First-principles data

GaPO4 in I-4 by r2SCAN+rVV10 -> unit cell volume (12 atoms) 172.0 Å³, volume per atom 14.33 Å³